First-principles data

- Nb2Pd8Ge [Immm, orthorhombic]: r²SCAN ρλ figure of merit along the worst transport axis 83.8 ×10⁻¹⁶ Ω m²
- ScHfZnIn [P4mm]: MACE-MPA-0 (machine-learned potential) softest optical mode frequency at q = 0 (negative if unstable) 91.99 cm^-1
- SrPt2GaGe [P4/nmm, tetragonal]: r²SCAN N(EF) with SOC 0.54 per eV per atom
- CsLaS2 [R-3m, rhombohedral]: r²SCAN lattice parameter a 4.334 Å, cell length c 24.25 Å [expt.: a = 4.306, c = 24.08 Å (α-NaFeO2 type, X-ray diffraction)]